r²SCAN+rVV10 with HSE06 band edges predicts that SrGeTeO6(11-20) [P312] covered by LiF(100) [Fm-3m] has a valence offset (film less substrate) of -1.70 eV and a conduction offset (film less substrate) of 4.90 eV. r²SCAN+rVV10 with HSE06 band edges predicts that Ge(110) [Fd-3m] covered by Ba2CaWO6(001) [I4/m], fit 4 has a valence offset (film less substrate) of -3.41 eV and a conduction offset (film less substrate) of 0.167 eV. r²SCAN+rVV10 with HSE06 band edges gives ZnAl2O4(111) [Fd-3m] covered by MoS2(0001) [R3m] a valence offset (film less substrate) of 0.270 eV and a conduction offset (film less substrate) of -4.36 eV. r²SCAN+rVV10 with HSE06 band edges predicts that BiOI(001) [P4/nmm] covered by YScO3(001) [Pnma] has a valence offset (film less substrate) of 0.72 eV. r²SCAN+rVV10 with HSE06 band edges gives I4/mmm Ba2ZrO4(001) on P42/mnm SnO2(110) a valence offset (film less substrate) of 1.87 eV and a conduction offset (film less substrate) of 3.62 eV. r²SCAN+rVV10 with HSE06 band edges gives CdTe(110) [F-43m] covered by InS(010) [Pnnm] a valence offset (film less substrate) of -0.374 eV and a conduction offset (film less substrate) of 0.223 eV. r²SCAN+rVV10 with HSE06 band edges predicts that P4/nmm BaHCl(001) on Cmcm DyCl3(001) (remark: 4f levels left out) has a valence offset (film less substrate) of 2.34 eV and a conduction offset (film less substrate) of 1.99 eV. r²SCAN+rVV10 with HSE06 band edges predicts that Na3OCl(100) [Pm-3m] covered by AlAs(110) [F-43m] has a valence offset (film less substrate) of 1.21 eV and a conduction offset (film less substrate) of -0.47 eV. r²SCAN+rVV10 with HSE06 band edges gives P4/ncc Sr3SiO5(110) on P42/mnm MgSb2O6(101) a valence offset (film less substrate) of 2.34 eV and a conduction offset (film less substrate) of 4.68 eV. r²SCAN+rVV10 with HSE06 band edges predicts that La2O2Te(102) [I4/mmm] covered by CaS(100) [Fm-3m] has a valence offset (film less substrate) of -1.39 eV and a conduction offset (film less substrate) of -0.609 eV. r²SCAN+rVV10 with HSE06 band edges gives Pnma YF3(010) on I-42d CuGaSe2(110) a valence offset (film less substrate) of -5.43 eV and a conduction offset (film less substrate) of 3.52 eV. r²SCAN+rVV10 with HSE06 band edges predicts that F-43m AlP(100) on I-4 ZnGa2Se4(100) has a valence offset (film less substrate) of -0.35 eV and a conduction offset (film less substrate) of -0.51 eV. r²SCAN+rVV10 with HSE06 band edges predicts that P63/mmc LaSeF(10-10) on Fm-3m PbS(100) has a valence offset (film less substrate) of -1.00 eV and a conduction offset (film less substrate) of 1.00 eV. r²SCAN+rVV10 with HSE06 band edges predicts that SrHCl(001) [P4/nmm] covered by InSb(100) [F-43m] has a valence offset (film less substrate) of 2.70 eV and a conduction offset (film less substrate) of -2.25 eV. r²SCAN+rVV10 with HSE06 band edges gives KI(110) [Fm-3m] covered by BeSiN2(010) [Pna2_1] a valence offset (film less substrate) of -0.704 eV and a conduction offset (film less substrate) of 1.09 eV. r²SCAN+rVV10 with HSE06 band edges gives PbTe(100) [Fm-3m] covered by NaF(100) [Fm-3m], fit 2 a valence offset (film less substrate) of -4.23 eV and a conduction offset (film less substrate) of 4.23 eV. r²SCAN+rVV10 with HSE06 band edges gives CdCN2(11-20) [R-3m] covered by ZnS(110) [F-43m], fit 2 a valence offset (film less substrate) of -0.108 eV and a conduction offset (film less substrate) of -0.301 eV. r²SCAN+rVV10 with HSE06 band edges predicts that Al2O3(01-12) [R-3c] covered by MgV2O6(001) [C2/m] has a valence offset (film less substrate) of -0.57 eV and a conduction offset (film less substrate) of -4.78 eV. r²SCAN+rVV10 with HSE06 band edges gives HfZrO4(001) [P-1] [baddeleyite (001)] covered by BaTe(100) [Fm-3m] a valence offset (film less substrate) of 2.53 eV and a conduction offset (film less substrate) of -0.793 eV. r²SCAN+rVV10 with HSE06 band edges gives ScAlN2(010) [Pmc2_1] [wurtzite (10-10)] covered by BaS(100) [Fm-3m] a valence offset (film less substrate) of -0.78 eV and a conduction offset (film less substrate) of -1.93 eV. hybrid DFT (HSE06) gives P-4m2 InGaAs2(001) [zincblende (100)] on F-43m CdSe(100), fit 4 (remark: not checked against measurements) a valence offset (film less substrate) of 0.63 eV and a conduction offset (film less substrate) of -0.17 eV. r²SCAN+rVV10 with HSE06 band edges gives CaZn2As2(0001) [P-3m1] covered by GeTe(111) [Fm-3m] a valence offset (film less substrate) of -0.194 eV and a conduction offset (film less substrate) of -1.13 eV. r²SCAN+rVV10 with HSE06 band edges predicts that AlSb(100) [F-43m] covered by AuBr(001) [P4_2/ncm], fit 2 has a valence offset (film less substrate) of -0.662 eV and a conduction offset (film less substrate) of 0.287 eV. r²SCAN+rVV10 with HSE06 band edges gives Ba3As2O8(01-12) [R-3m] covered by BaO(100) [Fm-3m] a valence offset (film less substrate) of 2.65 eV and a conduction offset (film less substrate) of -0.391 eV. r²SCAN+rVV10 with HSE06 band edges predicts that K2PtS2(011) [Immm] covered by As2Te3(201) [C2/m], fit 2 has a valence offset (film less substrate) of -0.170 eV and a conduction offset (film less substrate) of -1.91 eV. r²SCAN+rVV10 with HSE06 band edges predicts that BAsO4(100) [I-4] covered by ScF3(110) [Pm-3m] has a valence offset (film less substrate) of -0.760 eV and a conduction offset (film less substrate) of 1.29 eV. r²SCAN+rVV10 with HSE06 band edges gives Sb2S3(100) [Pnma] covered by PbTe(110) [Fm-3m] a valence offset (film less substrate) of 1.05 eV and a conduction offset (film less substrate) of -0.352 eV. r²SCAN+rVV10 with HSE06 band edges predicts that K3OI(110) [Pm-3m] covered by Si2N2O(110) [Cmc2_1] has a valence offset (film less substrate) of -2.35 eV and a conduction offset (film less substrate) of 1.94 eV. r²SCAN+rVV10 with HSE06 band edges predicts that Ca2Sn(001) [Pnma] covered by MgGeP2(110) [I-42d] has a valence offset (film less substrate) of -1.31 eV and a conduction offset (film less substrate) of 0.393 eV. r²SCAN+rVV10 with HSE06 band edges predicts that TiO2(110) [P4_2/mnm] covered by BaZnF4(010) [Cmc2_1] has a valence offset (film less substrate) of -2.06 eV and a conduction offset (film less substrate) of 1.73 eV. r²SCAN+rVV10 with HSE06 band edges predicts that SrIn2O4(100) [Pnma] covered by AgAlTe2(103) [I-42d] has a valence offset (film less substrate) of 2.60 eV and a conduction offset (film less substrate) of 1.07 eV. r²SCAN+rVV10 with HSE06 band edges gives As2O5(100) [P2_12_12_1] covered by Si(100) [Fd-3m] a valence offset (film less substrate) of 3.29 eV and a conduction offset (film less substrate) of 0.62 eV.